Calculated properties

compound & symmetry & functional & result \\
\hline
Al8Zn15Eu6Si & No. 225 & PBE+U & unit cell volume (Z = 4) 2364 Å³ \\
Sr2OSe & No. 63 & r2SCAN & unit cell volume (16 atoms) 409.0 Å³; volume per atom 25.56 Å³ \\
AgLa2Y & I-4m2 & PBEsol & unit cell volume (8 atoms) 225.1 Å³ \\
InAlScTe4 & No. 74 & r2SCAN & unit cell volume 879.6 Å³; number of atoms in the cell 28 \\
Zr3Hf6CsN12 & No. 157 & PBEsol & unit cell volume (Z = 1) 346.3 Å³ \\
Mo2P & No. 140 & HSE06 & unit cell volume 164.0 Å³; number of formula units Z 4 \\
GdNaF4 & No. 143 & PBE & unit cell volume (Z = 3) 235.3 Å³ \\
LaCsS2 & No. 160 & PBEsol & unit cell volume (hexagonal axes, Z = 3) 378.7 Å³ \\
Ag6Pd & No. 166 & PBEsol & unit cell volume (hexagonal axes, Z = 3) 344.1 Å³; volume per atom 16.39 Å³ \\
SnMgNa5Sb & No. 187 & r²SCAN+rVV10 & unit cell volume (8 atoms) 223.0 Å³ \\
bcc W & - & r2SCAN & unit cell volume (2 atoms) 31.41 Å³ \\
FeBi2O6 & No. 150 & r²SCAN+rVV10 & unit cell volume 344.8 Å³; number of atoms in the cell 27; volume per atom 12.77 Å³ \\
ScSbO3 & No. 160 & MACE-MPA-0+D3(BJ) (machine-learned potential) & unit cell volume (hexagonal axes, 15 atoms) 223.6 Å³; volume per atom 14.91 Å³ \\
InCo2 & No. 194 & OFR2 & unit cell volume (6 atoms) 81.55 Å³; volume per atom 13.59 Å³ \\
AuCa2P & No. 160 & PET-OMAD-S (machine-learned potential) & unit cell volume (hexagonal axes) 309.6 Å³; number of formula units Z 3; volume per atom 25.80 Å³ \\
MgCu2SiS4 & No. 121 & r2SCAN & unit cell volume 297.3 Å³; number of atoms in the cell 16; volume per atom 18.58 Å³ \\